formula & space group & case & method & thickness for an optical density of 3 at 193 nm [nm] & film's refractive index n at 193 nm & film's extinction coefficient k at 193 nm \\
\hline
Zn$_{17}$Y$_{2}$ & R$\bar{3}$m, No. 166 & gap: HSE06 & r2SCAN, with independent particles & 55 & 0.50 & 2.13 \\